1. TbNiSb(110) on Ba3P4(100): r2SCAN+rVV10 shortest distance across 2.21 Å